* epsilon-Cu3Sb [Pmmn]: r2SCAN mean formation energy of a set of vacancies -0.16 eV
* Pu<sub>2</sub>BrCl<sub>5</sub> [Pm, #6]: r²SCAN+rVV10 convex hull distance ΔE<sub>hull</sub> 4 meV per atom, cohesive energy E<sub>c</sub> 4.35 eV atom⁻¹, ρ 6.06 g/cm^3, heat of formation with spin-orbit effects included -2.387 eV atom⁻¹
* CsAsOF<sub>4</sub> [P2<sub>1</sub>/c, #14]: r2SCAN high-frequency dielectric constant ε<sub>∞</sub> 2.18, ionic dielectric constant ε<sub>ion</sub> 2.99, index of refraction 1.48, birefringence Δn 0.037, reflectivity below the band gap 0.037, electronic dipole polarizability 7.98 Å³ per formula unit
* Mg<sub>4</sub>ScSe<sub>5</sub> [I4/mmm, #139]: r2SCAN calculated VBM–CBM gap 0.0 eV
* NbCoAs [Pnma, #62]: r2SCAN nearest-neighbour bond length d(Co–As) 2.33 Å, nearest-neighbour bond length d(Nb–As) 2.65 Å
* Cd<sub>4</sub>Pt<sub>2</sub>InAl [P-6m2, #187]: PBEsol bulk modulus 112 GPa
* Co<sub>8</sub>Pd<sub>3</sub> [C2/m, #12]: EAM (force field) lowest ω<sub>opt</sub>(Γ) (< 0 if imaginary) 74.49 cm-1
* TiMoRe [Cmcm, #63]: r2SCAN titanium electric field gradient (V<sub>zz</sub>) -1.38 ×10²¹ V/m², asymmetry parameter of the electric field gradient at Ti 0.55, magnitude of C<sub>Q</sub>(Ti) 8.21 MHz, highest Ti NQR frequency 1.70 MHz, molybdenum electric field gradient (V<sub>zz</sub>) -0.83 ×10²¹ V/m², asymmetry parameter of the electric field gradient at Mo 0.37
* RbPd2F5 [Imma]: r2SCAN (remark: without LO-TO splitting) ω<sub>max</sub>(Γ) 526 cm-1
* cesium dodecachloro-closo-dodecaborate [R-3, #148]: r2SCAN root-mean-square displacement of cesium along the c axis at 298 K 0.234 Å, rms displacement of Cs perpendicular to c at 298 K 0.216 Å, root-mean-square displacement of boron along the c axis at 298 K 0.177 Å, rms displacement of B perpendicular to c at 298 K 0.166 Å, root-mean-square displacement of chlorine along the c axis at 298 K 0.210 Å, rms displacement of Cl perpendicular to c at 298 K 0.210 Å
* CrMnB<sub>2</sub> [Amm2, #38]: r2SCAN nearest-neighbour B–B distance 1.78 Å, nearest-neighbour bond length d(Cr–B) 2.16 Å, nearest-neighbour bond length d(Mn–B) 2.17 Å
* CdZn3S4 [P-43m], F on S's site: r²SCAN with HSE06 band edges (remark: further charges may be stable) (-1/+1) transition level above the valence band 2.30 eV, (-1/+1) transition level below the conduction band 0.64 eV
* K2H2Se [C2/c]: PBEsol+SOC Hill shear modulus 7.20 GPa, VRH Young's modulus 19.00 GPa, Poisson's ratio ν<sub>H</sub> in the Hill approximation 0.319, v<sub>L</sub> (polycrystal) 3.368 km s⁻¹, transverse elastic wave velocity in the polycrystal 1.735 km s⁻¹
* triclinic La<sub>2</sub>W<sub>2</sub>O<sub>9</sub>, lutetium at the tungsten position (6-fold site), 1 out of 4: r2SCAN net μ<sub>spin</sub> per cell 3 μB, maximum local spin moment 0.782 μB
* Sr<sub>9</sub>Sn<sub>3</sub>O<sub>2</sub> [P-3m1, #164]: r2SCAN Pugh's ratio B/G 1.19, longitudinal sound velocity v<sub>L</sub> 4.23 km s⁻¹, transverse speed of sound 2.66 km s⁻¹, average sound velocity 2.93 km s⁻¹, T<sub>Debye</sub> 279 K, amorphous limit of the lattice thermal conductivity 0.54 W m⁻¹ K⁻¹
* Gd3Mg3HgIn2 [P-62m]: r2SCAN gadolinium electric field gradient (V<sub>zz</sub>) -9.79 ×10²¹ V/m², asymmetry parameter of the electric field gradient at Gd 0.86, magnitude of C<sub>Q</sub>(Gd) 301 MHz, highest Gd NQR frequency 168 MHz, magnesium electric field gradient (V<sub>zz</sub>) 0.12 ×10²¹ V/m², asymmetry parameter of the electric field gradient at Mg 0.87